Simulation summary

We ran rVV10 on ordered GeBiTe1.5Se1.5 (space group Cm) and found that its polycrystalline shear modulus in the Voigt-Reuss-Hill approximation is 12.66 GPa, its Hill Young's modulus EH is 32.67 GPa, its frequency of the highest optical mode at Γ in the computed cell is 276.8 cm⁻¹, its ΔE_mix vs. P-31m GeBiTe3 and P-31m GeBiSe3 is 7.369 meV/atom and its Poisson's ratio (Voigt–Reuss–Hill average) is 0.290.